Calculated properties

Mg2SbN [P6_3/mmc, hexagonal]; r²SCAN; R at λ = 450 nm 41 %; R at λ = 550 nm 54 %; R at λ = 633 nm 47 %; R at λ = 650 nm 42 %
Rh2AuIn4 [R-3m, rhombohedral]; r²SCAN; R at λ = 450 nm 55 %; R at λ = 550 nm 63 %; R at λ = 633 nm 62 %; R at λ = 650 nm 63 %